## AlBAs2 [P-3m1, No. 164]
LDA results
cell volume (8 atoms): 140.8 Å³

## Pd4Pt2Ge3 [Amm2, No. 38]
HISS+SOC results
unit cell volume (Z = 2): 268.7 Å³

## TaTiCo3Cu [R3m, No. 160]
r2SCAN results
remark: doubtful: the cells may be in different spin or electronic states, so their differences needn't come from the stated change
volume of the conventional unit cell (hexagonal axes): 222.5 Å³
number of atoms in the cell: 18

## Ca2Ge3O8 [C2/m, No. 12]
r2SCAN results
volume of the conventional unit cell: 302.6 Å³
number of formula units Z: 2

## ScHf3N4Te2 [P-3m1, No. 164]
r2SCAN results
conventional cell volume (Z = 2): 332.2 Å³

## Mg5Ta3N8 [R-3m, No. 166]
r2SCAN results
unit cell volume (hexagonal axes): 497.3 Å³
number of atoms in the cell: 48

## Hg3As2Cl2 [P-1]
r2SCAN+D3(BJ) results
volume of the unit cell: 200.6 Å³
number of formula units Z: 1

## FeCo2O4 [Fd-3m]
PET-OMat-S (machine-learned potential) results
conventional cell volume (56 atoms): 557.5 Å³

## AgZnCoF6 [P-31c]
PBE+U results
cell volume (18 atoms): 230.0 Å³

## SrPd8P2 [C2/m, No. 12]
r2SCAN results
unit cell volume (22 atoms): 357.9 Å³

## Cl [R-3m]
HSE06+D3 results
unit cell volume (hexagonal axes): 203.9 Å³
number of atoms in the cell: 6

## NiCu [R-3m, No. 166]
PBE results
cell volume (hexagonal axes): 136.6 Å³
number of atoms in the cell: 12

## Sc2PtIn [Fm-3m]
r2SCAN results
unit cell volume (16 atoms): 317.1 Å³

## SrMn(PO4)2 [P-1, No. 2]
r2SCAN+U results
unit cell volume (24 atoms): 299.8 Å³

## In2Al2AsBi3 [P3m1, No. 156]
LDA results
unit cell volume: 250.5 Å³
number of formula units Z: 1
volume per atom: 31.32 Å³

## B2 YIr [Pm-3m]
r2SCANh results
volume of the conventional unit cell (Z = 1): 39.78 Å³